First-principles data

RbTbIn2I6 (R3) was studied in r2SCAN+rVV10 shifted to the HSE06 gap (remark: 4f levels left out), where its direct absorption onset at α = 1 μm⁻¹ equals 3.20 eV, its computed energy difference ΔE (absorption onset minus band gap) equals 0.10 eV, its direct absorption onset at α = 10 μm⁻¹ equals 3.42 eV, its α_dir(589 nm) equals 0.00 per μm and its ideal solar cell efficiency η (thickness L = 0.5 μm, direct absorption) equals 2.7 %.
Within r2SCAN+rVV10 shifted to the HSE06 gap, Cs2ReI2Cl4 (I4/mmm, tetragonal) is found to have a direct absorption onset at α = 1 μm⁻¹ of 2.92 eV, a computed energy difference ΔE (absorption onset minus band gap) of 0.11 eV, a direct absorption onset at α = 10 μm⁻¹ of 2.96 eV, an α_dir(589 nm) of 0.00 per μm and an ideal solar cell efficiency η (thickness L = 0.5 μm, direct absorption) of 4.9 %.